Computed values

## Mg14ZnVO16 (No. 47)
r2SCAN+U results
mean atoms-in-molecules (AIM) charge on Mg: 1.74 e
mean atoms-in-molecules (AIM) charge on Zn: 1.31 e
mean atoms-in-molecules (AIM) charge on V: 1.45 e
mean atoms-in-molecules (AIM) charge on O: -1.70 e

## SmNpO4 (No. 70)
r2SCAN results
remark: 4f moments left out; the magnetic order is undecided
maximum on-site magnetic moment: 1.81 Bohr magnetons
net magnetization: 0.29 T

## northupite (Na3Mg(CO3)2Cl)
r2SCAN results
size of the Mg NMR quadrupolar coupling CQ: 0.613 MHz
Mg NQR frequency ν_NQR (highest line): 0.184 MHz
Vzz at the C nucleus: 3.22 ×10²¹ V/m²
η of the EFG at C: 0.00
Vzz at the O nucleus: -12.7 ×10²¹ V/m²
η of the EFG at O: 0.98

## Cu2CdGeTeS3 (No. 8), substitutional arsenic impurity at the sulfur site (As_S)
the study of a defect (r2SCAN, against HSE06's band edges) results
ΔHf of the defect at EF = E_VBM + Eg/2 in its most favorable growth limit: 0.89 eV
defect formation energy at mid-gap on the lowest-energy site under the most favorable growth conditions: 0.89 eV

## Zr(PO4)F (No. 15), negative charge carriers (e⁻)
r2SCAN with spin–orbit coupling results
peak τ-scaled power factor σS²/τ at 300 K: 13 ×10¹⁰ W/(m K² s)
peak τ-scaled power factor σS²/τ at 600 K: 22 ×10¹⁰ W/(m K² s)
peak τ-scaled power factor σS²/τ at 900 K: 25 ×10¹⁰ W/(m K² s)

## Tl2CdCoF6 (No. 10)
r2SCAN+U results
ΔHf: -2.24 eV/atom

## Cu2InGaSe4 (No. 82), (101) surface, outermost layer Cu, subsurface Se and Cu, from the bulk band edges
HSE06 results
surface electron affinity: 4.55 eV

## Pt2Pd2Co3Ni (No. 12)
r2SCAN results
ΔHf: -0.06 eV/atom